Q: What does HSE06 give for Ge vacancy in Ge3TeSe2 in P3m1 (site 1b at 1/3 2/3 0.32) (remark: further charges may be stable)?
A: The trap level E_t − E_v (0/-) is 0.00 eV, the trap depth E_c − E_t (0/-) is 0.69 eV, the trap level E_t − E_v (-/2-) is 0.00 eV and the trap depth E_c − E_t (-/2-) is 0.69 eV.

Q: What does r2SCAN give for the (010) facet of monoclinic Ca2ScRuO6 in P21/c, No. 14?
A: The surface energy σ is 1.5 J m⁻².

Task: estimate the r2SCAN result for cubic Y4ON3 in Pm-3m, No. 221.
Answer: elastic modulus c11 350 GPa, elastic modulus c12 80.7 GPa and elastic modulus c44 119 GPa

Task: estimate the r2SCAN result for orthorhombic La2NiScS5 in Cmc21, No. 36.
Answer: La 5d PDOS per atom integrated over occupied states 1.8, La 4f PDOS per atom integrated over occupied states 0.2, occupied La 4f band centre relative to E_F -2.68 eV, Ni 3d PDOS per atom integrated over occupied states 8.7, occupied Ni 3d band centre relative to E_F -2.01 eV and Sc 3d PDOS per atom integrated over occupied states 1.7

Q: What does r²SCAN shifted to the HSE06 gap give for hexagonal Sr2CuAgAs2 in P-6m2, No. 187?
A: The long-wavelength refractive index is 3.43, the ion-clamped dielectric constant is 11.8, the optical constant n at 589 nm is 3.85, the optical birefringence (λ → ∞) is 0.734, the refractive-index anisotropy at 589 nm is 0.478 and the direct absorption edge (α = 1 μm⁻¹) is 0.60 eV.

Q: What does r²SCAN+U give for triclinic V2OF5 in P1, No. 1?
A: The energy separation between the spin-up and spin-down valence band maxima is 2.72 eV and the width of the fully spin-polarized energy window above the CBM is 1.12 eV.

Q: What does r2SCAN give for monoclinic LiTlSrO3 in P21/m, No. 11?
A: The mean atoms-in-molecules (AIM) basin volume for Li is 2.6 Å^3, the mean atoms-in-molecules (AIM) basin volume for Tl is 16.5 Å^3, the mean atoms-in-molecules (AIM) basin volume for Sr is 17.0 Å^3 and the mean atoms-in-molecules (AIM) basin volume for O is 15.6 Å^3.

Q: What does r²SCAN+U give for rhombohedral Ca3Fe2(SeO3)6 in R-3c, No. 167?
A: The formation energy per atom is -1.7 eV per atom.

Task: estimate the HSE06 result for the point defect Li_Mg in post-perovskite magnesium metagermanate in Cmcm, No. 63 (remark: further charges may be stable).
Answer: trap level E_t − E_v (+/0) 0.07 eV, trap depth E_c − E_t (+/0) 4.66 eV, trap level E_t − E_v (0/-) 0.84 eV and trap depth E_c − E_t (0/-) 3.89 eV

Q: What does r2SCAN give for hexagonal TbPdZn in P-62m, No. 189?
A: The atomic volume is 19 A^3/atom.

Q: What does rSCAN give for tetragonal CaPbCl4 in P4/mmm, No. 123?
A: The orientationally averaged effective hole mass (harmonic average) is 1.180 m0.

Q: What does r²SCAN+rVV10 give for tetragonal CaIn2Bi in P4/mmm, No. 123 (remark: metallic, and in good metals electrons carry most of the heat)?
A: The K/G is 2.76, the longitudinal wave velocity is 2.92 km s⁻¹, the S-wave velocity V_S is 1.45 km s⁻¹, the average speed of sound is 1.62 km s⁻¹, the Debye temperature (Θ_D) is 160 K and the amorphous limit of the lattice thermal conductivity is 0.36 W m⁻¹ K⁻¹.